Ru15RhSi16 [Fm-3m, #225]
functional: DFT-r2SCAN
volume of the conventional unit cell: 1588 Å³
number of formula units Z: 4

TiV5 [P-3m1, #164]
functional: DFT-HSE06
conventional cell volume (Z = 1): 82.07 Å³